First-principles data

Formula	Space group	Case	Theory	Remark	Result
orthorhombic Mg3(BO3)2	Pnnm	substitutional C impurity at the O site (CO), site 4g at 0.25 0.68 0, in the growth that favours it most	r2SCAN with HSE06 band edges	further charges may be stable	formation energy with Fermi level at valence band top (charge +4) -3.99 eV; formation energy with Fermi level at valence band top (charge +3) -1.92 eV; formation energy with Fermi level at valence band top (charge +1) 2.31 eV; formation energy with Fermi level at valence band top (charge 0) 4.53 eV; formation energy with Fermi level at valence band top (charge -1) 7.59 eV
tetragonal nickel tin germanide (Ni5SnGe)	P4/mmm	-	r²SCAN	-	states at the Fermi level per eV per atom of its element (Ni 3d) 0.19; states at the Fermi level per eV per atom of its element (Sn 5s) 0.036; states at the Fermi level per eV per atom of its element (Sn 5p) 0.17; states at the Fermi level per eV per atom of its element (Ge 4s) 0.011; states at the Fermi level per eV per atom of its element (Ge 4p) 0.11
monoclinic La6Sn2AsTe3	C2/m	-	r2SCAN+rVV10	-	states at Fermi level with spin-orbit coupling 0.25 per eV per atom
monoclinic Rb2NpSbTe4	P2/m	-	r2SCAN+rVV10	-	volume 37.9 Å³/atom
rhombohedral hafnium ruthenium antimonide (Hf2Ru3Sb2)	R3m	-	r²SCAN	-	theoretical least direct gap 0.92 eV; theoretical band gap with spin-orbit coupling 0.68 eV
monoclinic bismuth niobium oxide (BiNbO4)	C2/c	-	r2SCAN+SOC	-	valence spin splitting 0.00 meV; valence spin splitting coefficient α 0.00 eV Å; conduction spin splitting 0.00 meV; conduction spin splitting coefficient α 0.00 eV Å
tetragonal IrCu2Zn intermetallic	P4/mmm	-	r²SCAN	-	mean Bader basin volume (Ir) 17.9 Å³; mean Bader basin volume (Cu) 11.0 Å³; mean Bader basin volume (Zn) 10.5 Å³
trigonal BaPt(AsO4)2	P-3	at 300 K	r²SCAN	-	lattice thermal conductivity 2.1 W/(m K); isotopically pure lattice thermal conductivity 2.1 W/(m K); lattice thermal conductivity in 100 nm grains 1.7 W/(m K); lattice thermal diffusivity 0.96 mm²/s; isochoric heat capacity 2.17 MJ/(m³ K); heat capacity weighted anharmonic linewidth percent of frequency 3.5
trigonal GaAlSe2S	P-3m1	-	r2SCAN+rVV10	-	volume 22.1 Å³/atom
monoclinic RbSrSiO3(OH)	P21	-	r²SCAN	-	nearest neighbours (H–O) 1.01 Å; nearest neighbours (Si–O) 1.62 Å; nearest neighbours (Sr–O) 2.46 Å; nearest neighbours (Rb–O) 2.74 Å
monoclinic ordered In1.5Ga0.5NAs	Cm	+0.5% biaxial strain in the (010) plane	PET-MAD-S 1.6+D3(BJ) (machine-learned potential)	-	energy relative to the unstrained cell 0.570 meV/atom; mean in-plane stress, positive in tension 0.890 GPa
rhombohedral thallium osmium fluoride (TlOsF6)	R-3m	-	r2SCAN shifted to the HSE06 gap	-	refractive index at long wavelengths 1.68; electronic permittivity 2.84; refractive index at 589 nm 1.71; birefringence at long wavelengths 0.011; birefringence at 589 nm 0.012; Abbe number 31
hexagonal Mg3Rh intermetallic	P63cm	H interstitial defect (H_i)	r²SCAN	-	binding energy of one added H atom 0.33 eV; volume that one added H atom takes up 2.8 Å³; change of the cell's net moment with one H atom added 0.00 μB
monoclinic barium titanium oxide (Ba2TiO4)	P21/c	-	r²SCAN	-	highest phonon frequency 823 cm-1; highest longitudinal phonon frequency at gamma 823 cm-1; mean phonon frequency 286 cm-1; Debye temperature of the mean phonon frequency 549 K; widest phonon gap 280 cm-1; zero point energy 53.2 meV/atom
cubic yttrium boride (YB6)	Pm-3m	-	rev-vdW-DF2	-	elastic constant C33 460 GPa; elastic constant C44 32.3 GPa; elastic constant C66 32.3 GPa
trigonal ordered CuGa0.5Al0.5O2	P-3m1	-	r²SCAN	-	shear modulus 76 GPa; Young's modulus 200 GPa